Ti<sub>4</sub>InBiN<sub>2</sub> (P-6m2, no. 187), point defect P<sub>N</sub>, on 1 of 8 sublattice sites
functional: PBEsol
substitution energy E<sub>sub</sub>: 2.04 eV